First-principles data

r2SCAN gives NaSbSe2 (R-3m) ((11-20) plane strained biaxially by -0.75%) a lowest zone-centre optic mode frequency (negative when imaginary) of 46.09 cm-1. SevenNet-0 (machine-learned potential) predicts that PtAuGa2 intermetallic (Pmc21) (remark: doubtful: it relaxed to a cell whose proportions differ from the given one's by over 8%) has a lowest zone-centre optic mode frequency (negative when imaginary) of 31.80 cm-1. PET-OMat-S+D3(BJ) (machine-learned potential) predicts that SnHgCu2SSe3 (Cm) has a lowest zone-centre optic mode frequency (negative when imaginary) of 30.69 cm-1. r2SCAN predicts that Si2CGe (Fmm2) has a lowest zone-centre optic mode frequency (negative when imaginary) of 162.3 cm-1. r2SCAN gives Y2Fe4Si3Ge (Amm2) (+1.2% biaxial strain in the (001) plane) a lowest zone-centre optic mode frequency (negative when imaginary) of 119.6 cm-1. PET-OMat-S (machine-learned potential) predicts that ordered In0.5Ga0.5As (R3m) has a lowest zone-centre optic mode frequency (negative when imaginary) of 36.79 cm-1. PET-OMat-S (machine-learned potential) gives ordered InP0.2As0.6Sb0.2 (R3m) a lowest zone-centre optic mode frequency (negative when imaginary) of 26.97 cm-1, a directionally averaged lattice thermal conductivity κL at 300 K of 7.285 W/(m·K), a phonon thermal conductivity perpendicular to the c-axis at 300 K of 8.138 W/(m·K), a lattice thermal conductivity parallel to c (300 K) of 5.577 W/(m·K) and a mean κ_lat of the monoisotopic crystal at T = 300 K of 7.299 W/(m·K). r2SCAN+rVV10 predicts that Pb2SnBr6 (lead tin bromide) (R-3m) (at a pressure of 2 GPa) has a lowest zone-centre optic mode frequency (negative when imaginary) of 22.70 cm-1. HSEsol gives copper(I) tetracyanoborate (CuBC4N4) (P-43m) (-4.5% [001] uniaxial strain) a lowest zone-centre optic mode frequency (negative when imaginary) of 84.15 cm-1. PBEsol gives Lu2Zr2S7 (lutetium zirconium sulfide) (Fd-3m) a lowest zone-centre optic mode frequency (negative when imaginary) of -95.28 cm-1. SevenNet-0 (machine-learned potential) predicts that Hf2NS (P63/mmc) has a lowest zone-centre optic mode frequency (negative when imaginary) of 39.75 cm-1. r2SCAN gives Al2In3N3As2 (R3m) a lowest zone-centre optic mode frequency (negative when imaginary) of 30.43 cm-1. GAM gives ordered Cd0.25Hg0.5Zn0.25Te (P-4m2) ((110) plane strained biaxially by -2%) a lowest zone-centre optic mode frequency (negative when imaginary) of 21.15 cm-1. PET-OMAD-S (machine-learned potential) predicts that Sc2ZrIn (P4/mmm) (+2% biaxial strain in the (001) plane, other dimensions held) (remark: doubtful: it relaxed to a cell whose proportions differ from the given one's by over 8%) has a lowest zone-centre optic mode frequency (negative when imaginary) of 90.36 cm-1. PET-MAD-S 1.6+D3(BJ) (machine-learned potential) predicts that K3HCl2 (P-3m1) has a lowest zone-centre optic mode frequency (negative when imaginary) of 75.26 cm-1. PBEsol predicts that Zr2CoNi intermetallic (P21/m) (at a pressure of 8 GPa) has a lowest zone-centre optic mode frequency (negative when imaginary) of 98.51 cm-1. SevenNet-0 (machine-learned potential) gives ordered In0.2Ga0.4Al0.4As (I-4m2) (+3% [110] uniaxial strain, lateral dimensions fixed) a lowest zone-centre optic mode frequency (negative when imaginary) of 49.87 cm-1. r2SCAN predicts that ordered Rb0.75K0.25I (Cmmm) has a lowest zone-centre optic mode frequency (negative when imaginary) of 25.87 cm-1, an average ε∞ of 2.663 and a mean long-wavelength refractive index of 1.632. r2SCAN+D3(BJ) predicts that K2AcLaS4 (potassium actinium lanthanum sulfide) (P2/m) has a lowest zone-centre optic mode frequency (negative when imaginary) of 60.02 cm-1, an average ε∞ of 4.257 and a mean long-wavelength refractive index of 2.063. HSE06 predicts that Nb5Mn intermetallic (Cmmm) has a lowest zone-centre optic mode frequency (negative when imaginary) of 120.4 cm-1. HSE06 gives RhSn2 intermetallic (Fm-3m) ((001) plane strained biaxially by -1%) a lowest zone-centre optic mode frequency (negative when imaginary) of 138.7 cm-1. MACE-MPA-0 (machine-learned potential) predicts that Sc6Cu2Ga3Sn intermetallic (I4mm) has a lowest zone-centre optic mode frequency (negative when imaginary) of 28.07 cm-1. PBEsol gives Hf2Mo3Pt (R-3m) (on the lattice of Hf2Ta3Pt) a lowest zone-centre optic mode frequency (negative when imaginary) of 57.86 cm-1. PBEsol predicts that LiBa2RuO6 (Fm-3m) has a lowest zone-centre optic mode frequency (negative when imaginary) of 112.2 cm-1, a dimensionless electron–phonon coupling λel-ph of 0.218 and an electronic MFP λe (T = 300 K) of 5.393 nm.